With r2SCAN meta-GGA, we obtain for Mg2ScPd9 [R-3m] (at 16 GPa) a volume strain ε_V of -8.633 %.

Calculations on Sr3Ir2O7 [P2/c] with r2SCAN meta-GGA yield a nearest-neighbour bond length d(Ir–O) of 1.99 angstrom and a nearest-neighbour bond length d(Sr–O) of 2.40 angstrom.

With r2SCAN meta-GGA, we obtain for MgPd3Sb2 [C2/m] an average Bader volume of Mg of 6.4 Å³, an average Bader volume of Pd of 20.7 Å³ and an average Bader volume of Sb of 23.3 Å³.

Calculations on LiGeSbTe3 [P3m1] with r2SCAN+SOC yield a band gap E_g including spin-orbit coupling (r2SCAN) of 0.50 eV.

Calculations on Ti2Cu7 [C2/m] with MACE-MPA-0 (machine-learned potential) yield a lowest optical-branch frequency at the BZ center (negative for an imaginary mode) of 51.91 cm^-1.

With r2SCAN meta-GGA, we obtain for HfCoRhAl [F-43m] (remark: metallic, and in good metals electrons carry most of the heat) a K/G of 2.03, a longitudinal sound velocity of 5.39 km s⁻¹, a transverse speed of sound of 2.94 km s⁻¹, a mean sound velocity v_m of 3.28 km s⁻¹, a Debye characteristic temperature of 399 K and an amorphous limit of the lattice thermal conductivity of 1.0 W/mK.

Calculations on TiV4Cr [P4/mmm] with r2SCAN meta-GGA yield a total magnetic moment per atom of 0.06 Bohr magnetons per atom.

With r2SCAN meta-GGA, we obtain for LiYV2O6 [P42/nmc] (remark: the magnetic order is undecided) a total magnetic moment per atom of 0.20 Bohr magnetons per atom.

Calculations on In_{Cd} in Ca9CdO10 [C2/m] with HSE06 hybrid DFT yield a (+1/-1) charge transition level above the VBM of 4.21 eV and a (+1/-1) charge transition level below the CBM of 0.88 eV.

With r2SCAN meta-GGA, we obtain for ScPtGa5 [P4/mmm] a R at λ = 450 nm of 58 %, a R at λ = 550 nm of 60 %, a R at λ = 633 nm of 59 % and a R at λ = 650 nm of 58 %.

With DFT (PBEsol), we obtain for indium tantalate [I41/a] an average ε_∞ of 5.288, a mean long-wavelength refractive index of 2.300 and a linear birefringence (e-ray index minus o-ray index) of -0.103.

With r2SCAN meta-GGA, we obtain for Cr2Ru5Ir [Amm2] a Curie point temperature of 1240 K.